Simulation summary

* rubidium strontium tantalum oxide (RbSr2TaO5) (Immm, no. 71): optB88-vdW volume of the unit cell 291.4 Å³, number of formula units Z 2
* NbWRuNi5 intermetallic (Pmm2, no. 25): r2SCAN meta-GGA conventional cell volume (Z = 1) 98.65 Å³
* TeCl4 (C2/c, no. 15): vdW-DF3-opt2 volume of the unit cell (80 atoms) 2305 Å³
* wurtzite BeTe (P63mc, no. 186): AM05 cell volume 88.70 Å³, number of atoms in the cell 4, volume per atom 22.17 Å³
* MgHf4In5 intermetallic (P4/mmm, no. 123): r2SCAN meta-GGA unit cell volume (Z = 1) 215.4 Å³, volume per atom 21.54 Å³
* NaPO3 (R-3c): r2SCAN meta-GGA unit cell volume (hexagonal axes) 398.3 Å³, number of formula units Z 6
* NaRu(PO4)2 (C2/m, no. 12): r2SCAN meta-GGA unit-cell volume (24 atoms) 300.2 Å³, volume per atom 12.51 Å³
* Rh2Cu3 intermetallic (R-3m, no. 166): OFR2 unit cell volume (hexagonal axes, 15 atoms) 186.4 Å³, volume per atom 12.43 Å³
* Ca3Be2Al7 intermetallic (R-3m, no. 166): GGA-PBEsol unit cell volume (hexagonal axes, Z = 3) 664.2 Å³
* titanium vanadium aluminum nitride (TiVAlN) (P-6m2, no. 187): PET-MAD-S 1.6 (machine-learned potential) unit cell volume 98.60 Å³, number of formula units Z 2, volume per atom 12.33 Å³
* wurtzite HgTe: Stillinger-Weber (force field) conventional cell volume 134.8 Å³, number of formula units Z 2, volume per atom 33.70 Å³
* iridium platinum silicide (IrPtSi2) (Pmm2, no. 25): rSCAN unit cell volume (12 atoms) 168.6 Å³